Computed values

| Formula | Space group | Functional | Volume of the unit cell (hexagonal axes, Z = 3) [Å³] | Volume per atom [Å³] |
|---|---|---|---|---|
| Al2Cu4Co | R-3m, no. 166 | SevenNet-0 (machine-learned potential) | 263.0 | 12.53 |